First-principles data

Crystal	Space group	Method	r²SCAN linear thermal expansion coefficient α_c at 300 K [×10⁻⁶ K⁻¹]
tetragonal GeSiO₄	I-4	r2SCAN, quasi-harmonic to first order	-5.8